compound & space group & method & remark & magnetic moment [μB/formula unit] \\
\hline
Ba-La-Ga compound BaLa$_{5}$Ga$_{3}$ & Amm2 & r2SCAN & - & 1.96 \\
SrFe2O6 & P-31m & PBEsol+U & other calculations of this phase find no net moment & 6.00 \\
Sr3Ni2(CN2)N2 & P-4m2 & r2SCAN & - & 0.00 \\
Mn2CoB2 & P4/mbm & r2SCAN & - & 6.94 \\
Mg6 S1 Se5 & C2/m & HSE06 & - & 0.00 \\
Th-Ni-Zn compound ThNi$_{3}$Zn$_{2}$ & Cmmm & r2SCAN & - & 0.00 \\
NdIr$_{2}$B$_{2}$ (neodymium iridium boride) & Fddd & r2SCAN & 4f moments left out & 0.00 \\
Cs$_{2}$MnF$_{4}$ (cesium manganese fluoride) & I4/mmm & HSEsol & - & 0.00 \\
Cs$_{2}$Ba$_{2}$V$_{3}$F$_{12}$ (cesium barium vanadium fluoride) & P-3 & r²SCAN+U & - & 0.00 \\
Ca$_{2}$V$_{3}$O$_{8}$ (calcium vanadium oxide) & C2/m & LDA & - & 3.00 \\
Sr$_{2}$CuUO$_{6}$ (strontium copper uranium oxide) & C2/m & r2SCAN & - & 0.00 \\
TiNb2MoC4 & P21/m & r2SCAN & - & 0.00 \\
P2 Se6 Sr1 & P1 & r2SCAN & - & 0.00 \\
Cu3 S2 Ta1 Te2 & Cmm2 & HSEsol & - & 0.00 \\
Ag2CdGeS4 & Pna21 & r²SCAN+rVV10 & - & 0.00 \\
Co$_{2}$CrBr$_{6}$ (cobalt chromium bromide) & Pnnm & r²SCAN+U & - & 0.00 \\
I2 Li1 N1 Sr2 & P-3m1 & r²SCAN+rVV10 & - & 0.00 \\
Hf-Ta-Fe compound Hf$_{3}$TaFe$_{8}$ & P3m1 & r2SCAN & - & 15.21 \\
MgNiO2 & R-3m & r2SCAN & - & 0.00 \\
LaMnFeSi2 & I-4m2 & HSE03 & other calculations of this phase find no net moment & 6.88 \\
MnPt2O6 & P-31m & r2SCAN & - & 0.00 \\
Ta$_{3}$S$_{2}$ (tantalum sulfide) & Aem2 & r2SCAN & - & 0.00 \\
As1 Li1 Mn1 O4 & Pnma & r²SCAN+U & - & 0.00 \\
YBiO$_{3}$ (yttrium bismuth oxide) & R3c & HSE06 & - & 0.00 \\
NaRh$_{2}$P$_{2}$ (sodium rhodium phosphide) & I4/mmm & r2SCAN & - & 0.00 \\
Hf-Pd-Co compound HfPd$_{2}$Co & P4/mmm & PBEsol & other calculations of this phase find no net moment & 0.72 \\
LiBO2 & Pc & r²SCANh & - & 0.00 \\
Mg$_{2}$P$_{2}$O$_{7}$·2H$_{2}$O & C2 & r2SCAN & - & 0.00 \\
Ti$_{3}$VTe$_{6}$ (titanium vanadium telluride) & R-3 & r²SCAN+rVV10 & - & 4.97 \\
MnGa$_{2}$O$_{4}$ (manganese gallium oxide) & Fd-3m & optB86b-vdW+U & - & 0.00 \\
RuAg4Cu5 & P3m1 & MS-PBEl & another spin order may be lower & 0.75 \\
Y$_{2}$TiN$_{3}$ (yttrium titanium nitride) & P-3m1 & r2SCAN & - & 0.00 \\